GdFe3(BO3)4 (gadolinium ferroborate) in R32; r2SCAN+U; energy above hull 10 meV/atom; density 4.62 g/cm³
C13H24ClNO in P-1; r2SCAN+rVV10; energy above hull 109 meV/atom; cohesive energy 4.35 eV/atom; density 1.24 g/cm³
Y2VO5 in P212121; r2SCAN+U; energy above hull 52 meV/atom; density 5.03 g/cm³
Li2In2TeSe3 in C2; r2SCAN+rVV10; energy above hull 6 meV/atom; cohesive energy 3.34 eV/atom; density 4.60 g/cm³; formation energy with spin-orbit coupling -0.949 eV/atom
BiIrF8 in P21/m; r2SCAN+rVV10; energy above hull 8 meV/atom; cohesive energy 3.76 eV/atom; density 6.42 g/cm³; formation energy with spin-orbit coupling -1.998 eV/atom
Ruddlesden-Popper dibarium stannate in I4/mmm; r2SCAN; energy above hull 0.0 meV/atom; cohesive energy 5.28 eV/atom; density 6.60 g/cm³; formation energy with spin-orbit coupling -2.609 eV/atom [experiment: Ba2SnO4 (I4/mmm): density 6.4 g/cm³ (nanostructure, experimental, nanocrystalline powder, hydrostatic in toluene)]
Fr2Ag2TiSe4 in C222; r2SCAN+rVV10; energy above hull 0.0 meV/atom; density 6.12 g/cm³; formation energy with spin-orbit coupling -1.079 eV/atom
C4H9NO3 in P212121; r2SCAN+rVV10; energy above hull 111 meV/atom; cohesive energy 4.38 eV/atom; density 1.47 g/cm³